First-principles data

r²SCAN+rVV10 run on monoclinic In4GaN5(100) (P2_1) finished: surface energy = 1.80 J m-2
r²SCAN+rVV10 run on orthorhombic SbN2F5(001) (Immm), top layer 2 F, then SbN2F finished: surface energy = 0.07 J m-2